- ZrCa₂O₄ in #55: r²SCAN, quasi-harmonic to first order mean linear thermal expansion at 300 K by r2SCAN 10.42 10⁻⁶/K, mean linear thermal expansion from 300 to 1000 K by r2SCAN 11.8 10⁻⁶/K, mean Grüneisen parameter at 300 K by r2SCAN 1.60, thermal pressure coefficient at 300 K by r2SCAN 4.00 MPa/K
- Re₈WC in #31: r²SCAN, quasi-harmonic to first order mean linear thermal expansion at 300 K by r2SCAN 5.6 10⁻⁶/K, mean linear thermal expansion from 300 to 1000 K by r2SCAN 5.9 10⁻⁶/K, mean Grüneisen parameter at 300 K by r2SCAN 2.31, thermal pressure coefficient at 300 K by r2SCAN 6.37 MPa/K